| Compound | Symmetry | Theory | Result | measured |
|---|---|---|---|---|
| lanthanum palladium arsenide (La₂Pd₈As) | Amm2 | r2SCAN | optical dielectric constant (real part, 633 nm) -2.7; imaginary relative permittivity (2nk) at 633 nm 25 | - |
| scandium oxide (Sc₃O₄) | Cmcm | r2SCAN | density ρ 4.26 g/cm3; ΔE vs. competing phases 54 meV atom⁻¹; cohesive energy per atom 6.97 eV per atom; electronic density of states at the Fermi level N(EF) 0.20 per eV per atom | - |
| tetragonal FePt(100)/rhombohedral Sb₂Te₃(0001) junction | - | r²SCAN+rVV10 | d_min (film–substrate) 2.69 angstrom; interfacial dipole energy 0.23 eV | - |
| Fe1 O5 Te2 | Pna2₁ | HSE06 | ε∞ 4.31; n 2.08; optical birefringence 0.063; sub-bandgap reflectance 0.122; αe 15.1 Å³ per formula unit | - |
| potassium thallium silver bromide (K₃Tl₃AgBr₈) | C2/m | r²SCAN+rVV10 | AFM–PM transition temperature TN 4.9 K; T_MFA 7.1 K; Weiss constant θ -10 K; width of the magnon spectrum 4.5 meV | - |
| bismuthinite (bismuth sulfide) | Pnma | r²SCAN+rVV10 | mean Bi on-site force constant 98 N/m; mean S on-site force constant 90 N/m | - |
| WCl4 | P-1 | r²SCAN+U+rVV10 | heat of formation -1.0 eV per atom | WCl4 (C2/m): formation enthalpy = -443 kJ/mol (298 K) |
| Na-Li-Y-Bi compound NaLi₂YBi₂ | P3̄m1 | r2SCAN | computed Eg^dir 0.85 eV; computed band gap including spin-orbit coupling 0.00 eV | - |